First-principles data

SrIr2Ge2 [Fmmm, no. 69] / MACE-MPA-0 (machine-learned potential) / volume of the unit cell (Z = 4) 394.0 Å³
Ge7STe6 [R-3m] / SevenNet-0 (machine-learned potential) / cell volume (hexagonal axes, Z = 3) 1097 Å³
InAlAsSb [Pmm2] / PET-OMAD-S (machine-learned potential) / cell volume (4 atoms) 113.8 Å³
K9(CN2)4(N3) [P-1, no. 2] / r²SCAN / unit-cell volume 462.0 Å³ / number of atoms in the cell 24
Ba2P [Fm-3m, no. 225] / r2SCAN+rVV10 / conventional cell volume 446.0 Å³ / number of formula units Z 4
Mn2CoSn [F-43m, no. 216] / OFR2 / conventional cell volume (Z = 4) 222.1 Å³
Au3Pb [Pm-3m, no. 221] / vdW-DF / unit cell volume 89.70 Å³ / number of atoms in the cell 4 / volume per atom 22.42 Å³
Ir2NiCu2Al5 [Cm, no. 8] / GGA-PBEsol / unit cell volume (20 atoms) 282.0 Å³ / volume per atom 14.10 Å³
C15H14FNO4 [Pc, no. 7] / r2SCAN+rVV10 / volume of the conventional unit cell 626.5 Å³ / number of formula units Z 2
K5InB6O12 [C2, no. 5] / r²SCAN / volume of the conventional unit cell 698.4 Å³ / number of atoms in the cell 48
Li4TeI2 [P-3m1, no. 164] / r2SCAN+rVV10 / cell volume (7 atoms) 190.7 Å³
CuAl2Si2As5 [C2] / r²SCAN / volume of the unit cell 857.2 Å³ / number of atoms in the cell 40
CaNbRu2 [P4/mmm, no. 123] / r²SCAN / cell volume V 70.44 Å³ / number of formula units Z 1
ScCuO2 [C2/m, no. 12] / LDA+U / cell volume V 97.18 Å³ / number of formula units Z 2 / volume per atom 12.15 Å³
Bi2ZnZrO6 [R3, no. 146] / r²SCAN / unit cell volume (hexagonal axes, 30 atoms) 414.3 Å³
orthorhombic AgNbO3 [Pbcm, no. 57] / B3LYP / cell volume (Z = 8) 508.4 Å³
TiCuZnIn [Pmmm, no. 47] / PET-OMAD-S (machine-learned potential) / volume of the unit cell 62.42 Å³ / number of atoms in the cell 4
SiI4 [I-42m, no. 121] / HSE06+D3 / conventional cell volume (Z = 2) 483.5 Å³
FeP2S2 [P21/c] / r²SCAN / cell volume (Z = 2) 145.7 Å³
La3AsSe3 [R3c, no. 161] / r2SCAN+rVV10 / unit cell volume (hexagonal axes, 42 atoms) 1122 Å³
ZrAgAl [P-62m, no. 189] / LDA / volume of the conventional unit cell 160.6 Å³ / number of atoms in the cell 9 / volume per atom 17.85 Å³
AgCuAl2Se4 [I-42m, no. 121] / r2SCAN+rVV10 / unit cell volume (Z = 2) 363.9 Å³
Au3Sn [I4/mmm, no. 139] / r²SCAN / unit-cell volume 152.1 Å³ / number of formula units Z 2 / volume per atom 19.01 Å³
Ta4CoP [P4/mcc, no. 124] / GGA-PBEsol / conventional cell volume 183.1 Å³ / number of formula units Z 2
Mn2(SO4)3 [R-3, no. 148] / r²SCAN / conventional cell volume (hexagonal axes) 1300 Å³ / number of atoms in the cell 102
TaZrInAl [P4mm, no. 99] / GGA-PBEsol / unit cell volume 74.83 Å³ / number of formula units Z 1
IrPd [P4/mmm] / r²SCAN / volume of the conventional unit cell (Z = 1) 29.07 Å³
Pb2ZnSe2Te [I4/mmm, no. 139] / LDA / volume of the conventional unit cell 306.0 Å³ / number of atoms in the cell 12
PbGe [P6_3mc, no. 186] / LDA / conventional cell volume (Z = 2) 116.8 Å³
NbFe4Au [F-43m, no. 216] / r²SCAN / cell volume V (Z = 4) 324.5 Å³
sphalerite (ZnS) / RPBE / unit cell volume 170.5 Å³ / number of atoms in the cell 8
HfO2 [Pc, no. 7] / PBE0 / volume of the unit cell 270.7 Å³ / number of formula units Z 8